Task: estimate the PBE+D3(BJ) result for Mo1 S3 Te1 W1 (Imm2).
Answer: unit cell volume 461.5 Å³ and number of atoms in the cell 24

Q: What does r2SCAN give for Ca2 P1 Rh3 (R-3m)?
A: The unit cell volume (hexagonal axes) is 300.6 Å³ and the number of atoms in the cell is 18.

Task: estimate the r2SCAN result for Mn1 Pd72 Si23 (P1).
Answer: unit cell volume 1395 Å³, number of atoms in the cell 96 and volume per atom 14.53 Å³

Q: What does r2SCAN+D3(BJ) give for Hf1 Se4 Ta1 (P-3m1)?
A: The unit cell volume is 141.1 Å³ and the number of formula units Z is 1.

Q: What does PET-OMat-S (machine-learned potential) give for Sc2HfN3 (P-3m1)?
A: The unit cell volume is 69.36 Å³ and the number of atoms in the cell is 6.

Task: estimate the r2SCAN result for CaAl2HfO6 (Pnnm).
Answer: unit cell volume (20 atoms) 221.4 Å³

Task: estimate the rVV10 result for Hf1 Mo1 Se2 Te2 (P-6m2).
Answer: unit cell volume 154.2 Å³ and number of formula units Z 1

Q: What does r2SCAN give for Mo?
A: The unit cell volume is 31.40 Å³, the number of atoms in the cell is 2 and the volume per atom is 15.70 Å³.

Q: What does MACE-MPA-0+D3(BJ) (machine-learned potential) give for Cu3 S3 Se1 V1 (R3m)?
A: The unit cell volume (hexagonal axes, Z = 3) is 462.7 Å³.

Q: What does r2SCAN+U give for F6 Ni1 Sn2 (C2/c)?
A: The unit cell volume is 574.2 Å³, the number of formula units Z is 4 and the volume per atom is 15.95 Å³.

Q: What does r2SCAN+rVV10 give for As1 Au1 Cl6 Fr2 (Fm-3m)?
A: The unit cell volume (40 atoms) is 1120 Å³.

Q: What does MACE-MPA-0 (machine-learned potential) give for Au1 Cs1 S2 (Cmcm)?
A: The unit cell volume (16 atoms) is 620.1 Å³ and the volume per atom is 38.76 Å³.

Task: estimate the SevenNet-l3i5 (machine-learned potential) result for Ga1 In1 S6 Sc2 (R3).
Answer: unit cell volume (hexagonal axes) 635.2 Å³ and number of formula units Z 3

Q: What does PBEsol give for Ba1 Ge2 Ni1 (R-3m)?
A: The unit cell volume (hexagonal axes) is 257.1 Å³ and the number of atoms in the cell is 12.

Task: estimate the PBE result for LuZrPtAu3 (Cm).
Answer: unit cell volume 231.5 Å³, number of atoms in the cell 12 and volume per atom 19.29 Å³

Task: estimate the MACE-MPA-0 (machine-learned potential) result for Mg1 O3 Si1 (C2/m).
Answer: unit cell volume (20 atoms) 188.6 Å³

Task: estimate the r2SCAN+U result for Cu1 F6 Fe1 (Fm-3m).
Answer: unit cell volume 433.9 Å³ and number of formula units Z 4

Task: estimate the PBE result for H1 Na1 O1 (Pbcm).
Answer: unit cell volume (12 atoms) 121.0 Å³

Task: estimate the PET-OMat-S (machine-learned potential) result for O7 Si2 V2 (Fd-3m).
Answer: unit cell volume 790.2 Å³ and number of formula units Z 8

Q: What does LDA give for Ga1 N3 Sc2 (Pmmn)?
A: The unit cell volume is 123.6 Å³ and the number of formula units Z is 2.

Q: What does r2SCAN give for rock-salt ZrN (Fm-3m)?
A: The unit cell volume (8 atoms) is 96.55 Å³.

Q: What does r2SCAN give for Ba3 N2 (R-3c)?
A: The unit cell volume (hexagonal axes) is 794.4 Å³, the number of atoms in the cell is 30 and the volume per atom is 26.48 Å³.

Q: What does MS1 give for KYHfTiO6 (F-43m)?
A: The unit cell volume (Z = 4) is 505.1 Å³.

Q: What does r2SCAN+rVV10 give for monoclinic NaSbS2 (C2/c)?
A: The unit cell volume is 378.4 Å³ and the number of formula units Z is 4.